Calculated properties

Q: What does r2SCAN give for amorphous In65Mg14Ge13Zn8 oxide (remark: a learned potential made the glass)?
A: The static dielectric constant ε0 is 14.434.

Task: estimate the r2SCAN result for amorphous Nb61La39 oxide (remark: a learned potential made the glass).
Answer: static dielectric constant ε0 20.365

Q: What does r2SCAN give for amorphous zirconium aluminum oxynitride (Zr0.95Al0.05O1.486N0.326) (remark: a learned potential made the glass)?
A: The static dielectric constant ε0 is 26.893.

Q: What does r2SCAN give for amorphous silicon zirconium oxynitride (Si0.81Zr0.19O0.545N0.97) (remark: a learned potential made the glass)?
A: The static dielectric constant ε0 is 9.641.

Q: What does r2SCAN give for amorphous Hf52Al38Lu10 oxide (remark: a learned potential made the glass)?
A: The static dielectric constant ε0 is 14.711.

Q: What does r2SCAN give for a-Te0.52Ge0.35S0.13 (remark: a learned potential made the glass)?
A: The static dielectric constant ε0 is 20.797.

Q: What does r2SCAN give for a-ZrSiOx (Zr:Si = 79:21) (remark: a learned potential made the glass)?
A: The static dielectric constant ε0 is 19.157.

Q: What does r2SCAN give for a-Se0.69Ge0.25P0.06 (remark: a learned potential made the glass)?
A: The static dielectric constant ε0 is 8.145.

Task: estimate the r2SCAN result for amorphous Si79B21 oxynitride with 22% N (remark: a learned potential made the glass).
Answer: static dielectric constant ε0 4.407

Task: estimate the r2SCAN result for (HfO2)0.726(Al2O3)0.274 glass (remark: a learned potential made the glass).
Answer: static dielectric constant ε0 15.287

Q: What does r2SCAN give for a-Se0.39Si0.38Ge0.23 (remark: a learned potential made the glass)?
A: The static dielectric constant ε0 is 12.056.

Q: What does r2SCAN give for amorphous Hf55Zr33Si12 oxynitride with 20% N (remark: a learned potential made the glass)?
A: The static dielectric constant ε0 is 19.7.

Task: estimate the r2SCAN result for amorphous hafnium zirconium oxide (Hf0.8Zr0.2O2) (remark: a learned potential made the glass).
Answer: static dielectric constant ε0 19.986

Task: estimate the r2SCAN result for a-Al0.51Y0.25Hf0.24O1.62 (remark: a learned potential made the glass).
Answer: static dielectric constant ε0 13.992

Task: estimate the r2SCAN result for amorphous aluminum zirconium oxynitride (Al0.76Zr0.24O0.81N0.54) (remark: a learned potential made the glass).
Answer: static dielectric constant ε0 13.019

Task: estimate the r2SCAN result for amorphous Si26As22Ge8Se44 (remark: a learned potential made the glass).
Answer: static dielectric constant ε0 8.003

Task: estimate the r2SCAN result for a-Al0.59La0.23Ti0.18O1.59 (remark: a learned potential made the glass).
Answer: static dielectric constant ε0 14.540

Task: estimate the r2SCAN result for a-Si0.5La0.4Ti0.1O1.8 (remark: a learned potential made the glass).
Answer: static dielectric constant ε0 13.4

Q: What does r2SCAN give for a-GaAlOx (Ga:Al = 89:11) (remark: a learned potential made the glass)?
A: The static dielectric constant ε0 is 11.713.

Q: What does r2SCAN give for a-Hf0.72Sr0.18Mg0.1O1.72 (remark: a learned potential made the glass)?
A: The static dielectric constant ε0 is 17.907.

Task: estimate the r2SCAN result for a-Zr0.52Ta0.25Al0.23O2.01 (remark: a learned potential made the glass).
Answer: static dielectric constant ε0 17.699

Q: What does r2SCAN give for a-Ge0.28Se0.26As0.25S0.21 (remark: a learned potential made the glass)?
A: The static dielectric constant ε0 is 12.867.

Task: estimate the r2SCAN result for amorphous silicon boron aluminum oxynitride (Si0.79B0.11Al0.1O1.45N0.297) (remark: a learned potential made the glass).
Answer: static dielectric constant ε0 4.642

Task: estimate the r2SCAN result for a-Ta0.57La0.43O2.07 (remark: a learned potential made the glass).
Answer: static dielectric constant ε0 20.311